Simulation summary

## ordered Si0.5Ge0.5 in P-3m1
PBE results
unit-cell volume (4 atoms): 88.13 Å³
volume per atom: 22.03 Å³

## BaSrZrSnO6 in F-43m
rigid-ion Morse (force field) results
volume of the conventional unit cell: 566.5 Å³
number of atoms in the cell: 40
volume per atom: 14.16 Å³

## Ba2YCu3O7 in Pmmm
vdW-DF3-opt2 results
volume of the conventional unit cell (Z = 1): 171.9 Å³

## melilite-type Sr2MnSi2O7
r2SCAN+U+rVV10 results
volume of the conventional unit cell: 337.9 Å³
number of formula units Z: 2
volume per atom: 14.08 Å³

## Zr3SiO in Cmcm
MACE-MPA-0 (machine-learned potential) results
conventional cell volume: 333.6 Å³
number of atoms in the cell: 20

## La2NdYPd4 in Cm
PET-OMat-S (machine-learned potential) results
unit cell volume (16 atoms): 395.2 Å³

## In5N2P3 in Imm2
PET-OMat-S (machine-learned potential) results
unit cell volume: 434.5 Å³
number of atoms in the cell: 20

## LiScPdGe in P-43m
r²SCAN results
unit cell volume (Z = 4): 261.3 Å³

## Ag2Sn in Fm-3m
r2SCAN+D3(BJ)-ATM results
unit cell volume (12 atoms): 267.1 Å³

## K2PuO4 in I4/mmm
r²SCAN results
unit cell volume (14 atoms): 241.9 Å³

## AlBP2 in P-6m2
vdW-DF-C09 results
remark: doubtful: it relaxed to a cell whose proportions differ from the given one's by over 8%
volume of the conventional unit cell: 81.21 Å³
number of atoms in the cell: 4

## Au2ZnSiSe4 in Pmn21
PBEsol results
unit cell volume (16 atoms): 371.4 Å³
volume per atom: 23.21 Å³

## Zr6SnBi2 in P-62m
mBEEF results
volume of the unit cell (Z = 1): 209.6 Å³

## TaNbC2 in P-6m2
r2SCAN+SOC results
cell volume: 52.37 Å³
number of formula units Z: 1

## Y2ZnSb4 in I-4m2
r²SCAN results
conventional cell volume: 372.5 Å³
number of atoms in the cell: 14
volume per atom: 26.61 Å³

## La5NiI5 in C2/m
HSE06 results
cell volume V: 764.1 Å³
number of formula units Z: 2

## Tl2CoGeO6 in R3
r2SCAN+U results
unit cell volume (hexagonal axes): 343.8 Å³
number of atoms in the cell: 30
volume per atom: 11.46 Å³

## Li2SO4·H2O in P21
PBE results
unit cell volume (Z = 2): 216.4 Å³

## TiWRu3Al3 in Pmm2
PBEsol results
cell volume V: 114.2 Å³
number of formula units Z: 1
volume per atom: 14.28 Å³

## ScAgNiGa in F-43m
PET-OMat-S (machine-learned potential) results
unit cell volume (Z = 4): 254.6 Å³

## Al2GaB2P5 in Cm
HISS results
volume of the conventional unit cell: 326.9 Å³
number of formula units Z: 2

## Na2TlCuO2 in I4/mmm
r2SCAN+rVV10 results
cell volume (Z = 2): 189.7 Å³
volume per atom: 15.81 Å³

## SrAl6ZrO12 in C2
PBE results
unit cell volume: 502.0 Å³
number of formula units Z: 2
volume per atom: 12.55 Å³

## NiAs-type magnesium sulfide in P63/mmc
HSE06+D3 results
conventional cell volume: 67.16 Å³
number of formula units Z: 2